Calculated properties

crystal  symmetry  functional  result
Pb3Zn4Se3Te4  R3m  PET-MAD-S 1.6 (machine-learned potential)  cell volume (hexagonal axes, 42 atoms) 1344 Å³; volume per atom 32.01 Å³
Nb-Pd compound Nb8Pd  I4/mmm  r²SCAN  cell volume 318.1 Å³; number of atoms in the cell 18
WReSe4  Cm  PBE+D3(BJ)  cell volume (12 atoms) 236.4 Å³; volume per atom 19.70 Å³
rubidium manganese oxide (RbMn4O8)  P2/m  r²SCAN  cell volume (Z = 2) 283.4 Å³; volume per atom 10.90 Å³
thallium silver indium telluride (TlAg2InTe4)  I-42m  r²SCAN+rVV10  cell volume 543.7 Å³; number of formula units Z 2
Cs34Sr7S24  P1  r²SCAN  cell volume (Z = 1) 2726 Å³; volume per atom 41.94 Å³
rubidium lithium beryllium telluride (RbLiBeTe2)  Cmme  r²SCAN+rVV10  cell volume (20 atoms) 557.0 Å³; volume per atom 27.85 Å³
Mg5Zr3  I4/mmm  r²SCAN  cell volume (16 atoms) 354.4 Å³
ZrGe2  P6222  GGA-PBEsol  cell volume 158.5 Å³; number of atoms in the cell 9; volume per atom 17.61 Å³
strontium selenate  Cmcm  r²SCAN  cell volume (24 atoms) 379.8 Å³
MgO  Fm-3m  r²SCAN+rVV10  cell volume 73.84 Å³; number of formula units Z 4
ScYAlN3  P3m1  MACE-MPA-0 (machine-learned potential)  cell volume 69.32 Å³; number of formula units Z 1
spessartine garnet Al2Mn3Si3O12  -  HSEsol  cell volume 1533 Å³; number of formula units Z 8
YbSrSi2P4  C2  r²SCAN+rVV10  cell volume 348.2 Å³; number of atoms in the cell 16
InGaNSb  Pmm2  GGA-PBEsol  cell volume (Z = 1) 82.85 Å³; volume per atom 20.71 Å³
TeO2F2  P2_1/c  r²SCAN+D4  cell volume (10 atoms) 125.3 Å³
potassium bismuth fluoride (KBiF4)  Pnma  r²SCAN  cell volume 359.8 Å³; number of formula units Z 4
BaTe3  P-421m  GGA-PBEsol  cell volume (8 atoms) 264.2 Å³; volume per atom 33.03 Å³
Al2In3P4Sb  R3m  r²SCAN  cell volume (hexagonal axes) 760.8 Å³; number of formula units Z 3
CoAl2  I4/mmm  DFT-LDA  cell volume (Z = 2) 73.58 Å³
Ba-Li-Zn compound Ba3Li2Zn  P4/mmm  GGA-PBEsol  cell volume 223.1 Å³; number of formula units Z 1
La-Ni-Au compound La2Ni2Au3  C2/m  MACE-MPA-0 (machine-learned potential)  cell volume (14 atoms) 286.7 Å³; volume per atom 20.48 Å³
sodium silver fluoride (Na3Ag2F5)  Immm  SevenNet-0 (machine-learned potential)  cell volume 287.2 Å³; number of formula units Z 2; volume per atom 14.36 Å³
Pt6Zn3Al2Ga  Cmmm  GGA-PBEsol  cell volume 339.8 Å³; number of formula units Z 2; volume per atom 14.16 Å³